DFT results

Si₀.₈₉Al₀.₁₁O₀.₅₁N₀.₉₅ glass by r²SCAN+rVV10 (remark: a learned potential made the glass; this method failed its lab check; its conductivities tend to be low) → Allen-Feldman thermal conductivity at 100 K 0.486 W/(m K), Allen-Feldman thermal conductivity at 150 K 0.779 W/(m K), Allen-Feldman thermal conductivity at 200 K 1.00 W/(m K), Allen-Feldman thermal conductivity at 250 K 1.17 W/(m K), Allen-Feldman thermal conductivity at 400 K 1.47 W/(m K), Allen-Feldman thermal conductivity at 500 K 1.58 W/(m K)
HfO₂-Al₂O₃-Sc₂O₃ glass (molar ratio 54:24.1:21.9) by r²SCAN+rVV10 (remark: a learned potential made the glass; this method failed its lab check; its conductivities tend to be low) → Allen-Feldman thermal conductivity at 100 K 0.407 W/(m K), Allen-Feldman thermal conductivity at 150 K 0.604 W/(m K), Allen-Feldman thermal conductivity at 200 K 0.756 W/(m K), Allen-Feldman thermal conductivity at 250 K 0.868 W/(m K), Allen-Feldman thermal conductivity at 400 K 1.05 W/(m K), Allen-Feldman thermal conductivity at 500 K 1.11 W/(m K)
amorphous Hf75Ti25 oxide by r²SCAN+rVV10 (remark: a learned potential made the glass; this method failed its lab check; its conductivities tend to be low) → Allen-Feldman thermal conductivity at 600 K 1.04 W/(m K)
amorphous Ge29Si24Te31Se16 by r²SCAN+rVV10 (remark: a learned potential made the glass; this method failed its lab check; its conductivities tend to be low) → Allen-Feldman thermal conductivity at 100 K 0.147 W/(m K), Allen-Feldman thermal conductivity at 150 K 0.156 W/(m K), Allen-Feldman thermal conductivity at 200 K 0.160 W/(m K), Allen-Feldman thermal conductivity at 250 K 0.162 W/(m K), Allen-Feldman thermal conductivity at 400 K 0.165 W/(m K), Allen-Feldman thermal conductivity at 500 K 0.165 W/(m K)
ZnO-ZrO₂-Ga₂O₃ glass (molar ratio 67.4:29:3.6) by r²SCAN+rVV10 (remark: a learned potential made the glass; this method failed its lab check; its conductivities tend to be low) → Allen-Feldman thermal conductivity at 100 K 0.494 W/(m K), Allen-Feldman thermal conductivity at 150 K 0.659 W/(m K), Allen-Feldman thermal conductivity at 200 K 0.770 W/(m K), Allen-Feldman thermal conductivity at 250 K 0.846 W/(m K), Allen-Feldman thermal conductivity at 400 K 0.962 W/(m K), Allen-Feldman thermal conductivity at 500 K 0.996 W/(m K)
amorphous C50H31Si19 at 1.668 g/cm³ by r²SCAN+rVV10 (remark: a learned potential made the glass; this method failed its lab check; its conductivities tend to be low) → Allen-Feldman thermal conductivity at 100 K 0.276 W/(m K), Allen-Feldman thermal conductivity at 150 K 0.391 W/(m K), Allen-Feldman thermal conductivity at 200 K 0.470 W/(m K), Allen-Feldman thermal conductivity at 250 K 0.525 W/(m K), Allen-Feldman thermal conductivity at 400 K 0.613 W/(m K), Allen-Feldman thermal conductivity at 500 K 0.641 W/(m K)
amorphous Si63Ca37 oxide by r²SCAN+rVV10 (remark: a learned potential made the glass; this method failed its lab check; its conductivities tend to be low) → Allen-Feldman thermal conductivity at 600 K 0.965 W/(m K)
B₂O₃-Na₂O-P₂O₅ glass (molar ratio 68:17:15) by r²SCAN+rVV10 (remark: a learned potential made the glass; this method failed its lab check; its conductivities tend to be low) → Allen-Feldman thermal conductivity at 100 K 0.325 W/(m K), Allen-Feldman thermal conductivity at 150 K 0.441 W/(m K), Allen-Feldman thermal conductivity at 200 K 0.535 W/(m K), Allen-Feldman thermal conductivity at 250 K 0.612 W/(m K), Allen-Feldman thermal conductivity at 400 K 0.778 W/(m K), Allen-Feldman thermal conductivity at 500 K 0.851 W/(m K)